Calculated properties

r2SCAN+rVV10 predicts that R-3m PtCoO2(0001) on Im-3m Nb(111), fit 4 has a work of interfacial separation of 6.04 J m-2, a shortest interfacial contact distance of 2.56 Å and a contact potential V_c of 1.81 eV. r2SCAN+rVV10 gives tetragonal Ba2Nb5O9(001) on top of TaN(10-10) [P-6m2] a work of interfacial separation of 2.00 J m-2, a shortest interfacial contact distance of 2.20 Å and a contact potential V_c of -2.50 eV. r2SCAN+rVV10 predicts that Fm-3m Ag(100) on Pm-3m SrTiO3(100) (remark: this method failed a lab check: work of separation) has a work of interfacial separation of 1.06 J m-2. r2SCAN+rVV10 predicts that the TiCl2 bilayer has an interlayer separation energy of 0.201 J m-2, an interlayer shear stiffness of 12.2 GPa/nm and an interlayer distance between facing atomic planes of 3.016 Å. r2SCAN+rVV10 predicts that rhombohedral Sb2Te2Se(0001) on top of monoclinic InTaO4(010) has a work of interfacial separation of 0.426 J m-2, a shortest interfacial contact distance of 3.04 Å and an interface dipole potential step ΔV of -0.450 eV. r2SCAN+rVV10 gives rhombohedral Bi2Te2S(0001) on top of cubic InP(111)A, lattice match 2 a work of interfacial separation of 0.383 J m-2, a shortest interfacial contact distance of 3.21 Å and an interface dipole potential step ΔV of -0.414 eV. r2SCAN+rVV10 gives the Mg(0001)/YOF(0001) interface (remark: this method failed a lab check: a work of adhesion's change between two substrates) a work of separation (WoS) of 0.300 J m-2, a metal–substrate work of adhesion W_a (not exceeding 2σ_metal) of 0.298 J m-2 and an equilibrium contact angle of 123 degrees. r2SCAN+rVV10 predicts that I4/mmm In(101) on R-3m As(0001) has a work of interfacial separation of 0.589 J m-2, a shortest interfacial contact distance of 2.95 Å and a contact potential V_c of -0.436 eV.